Calculations on trigonal KNaSO₄ (No. 164) with r²SCAN yield a cell volume of 193.1 Å³ and a number of atoms in the cell of 14. With r²SCAN+U, we obtain for GdCrF6 (R-3) a unit cell volume (hexagonal axes) of 365.0 Å³ and a number of formula units Z of 3. Calculations on monoclinic Ti₄NbMo₃Fe₄ (No. 10) with PET-MAD-S 1.6 (machine-learned potential) yield a unit-cell volume (12 atoms) of 174.2 Å³ and a volume per atom of 14.52 Å³. With HSEsol, we obtain for tetragonal Rb₂₄PbCd₇I₄₀ (No. 119) a unit-cell volume of 6319 Å³ and a number of atoms in the cell of 144. Calculations on rhombohedral Cd₃In₂Se₆ (No. 146) with r²SCAN yield a conventional cell volume (hexagonal axes, 33 atoms) of 975.1 Å³. With r²SCAN, we obtain for baddeleyite-type TaON a cell volume V of 128.0 Å³ and a number of formula units Z of 4. With r²SCAN+rVV10, we obtain for monoclinic ordered Mg₀.₇₅Hg₀.₂₅Te (No. 6) a unit-cell volume (8 atoms) of 270.0 Å³. With r²SCAN, we obtain for monoclinic Li₃SbSe₃S (No. 8) a unit cell volume of 390.3 Å³ and a number of atoms in the cell of 16. With r²SCAN, we obtain for orthorhombic YbGa₂ (No. 74) a cell volume of 240.2 Å³, a number of formula units Z of 4 and a volume per atom of 20.02 Å³. Calculations on orthorhombic Ta₂NbWRu₂ (No. 65) with PBEsol yield a cell volume (12 atoms) of 189.6 Å³. With PET-OMat-S (machine-learned potential), we obtain for trigonal Cd₈Se₅Te₃ (No. 156) a unit cell volume of 516.0 Å³ and a number of formula units Z of 1. Calculations on monoclinic Mg₄ZrTiO₈ (No. 12) with PBEsol yield a conventional cell volume of 314.7 Å³ and a number of formula units Z of 2. With PBE, we obtain for monoclinic Y₂TaNbO₈ (No. 5) a unit cell volume of 299.3 Å³, a number of atoms in the cell of 24 and a volume per atom of 12.47 Å³. With LDA, we obtain for monoclinic Cu₂Ga₂SSe₃ (No. 5) a unit cell volume of 321.2 Å³, a number of formula units Z of 2 and a volume per atom of 20.08 Å³. With PBE, we obtain for monoclinic Ru₂PtNiSi₄ (No. 6) a unit cell volume of 109.4 Å³ and a number of atoms in the cell of 8. Calculations on RhPtSi (F-43m) with r²SCAN yield a unit cell volume of 177.5 Å³ and a number of atoms in the cell of 12. With HSE12s+SOC, we obtain for trigonal CoAu₃Al₄ (No. 164) a unit cell volume of 135.1 Å³ and a number of formula units Z of 1. Calculations on Rb3SrCe2S6 (C2/m) with r²SCAN+rVV10 yield a volume of the conventional unit cell of 703.9 Å³, a number of atoms in the cell of 24 and a volume per atom of 29.33 Å³. With PBE, we obtain for body-centered cubic Au a volume of the unit cell (2 atoms) of 36.38 Å³. Calculations on η2-AlCu with EAM (force field) yield a volume of the conventional unit cell (20 atoms) of 268.8 Å³. With r²SCAN, we obtain for monoclinic K₃GdO₃ (No. 12) a volume of the unit cell (Z = 4) of 608.4 Å³ and a volume per atom of 21.73 Å³. Calculations on orthorhombic YLu₂AlLa₁₂O₄ (No. 25) with r²SCAN yield a unit cell volume of 544.1 Å³ and a number of formula units Z of 1. With PBE, we obtain for tetragonal Ga₄Al₂P₃Bi₃ (No. 115) a unit cell volume (12 atoms) of 318.2 Å³. Calculations on Cs2HgAuF6 (I4/mmm) with r²SCAN yield a unit cell volume of 398.4 Å³ and a number of atoms in the cell of 20.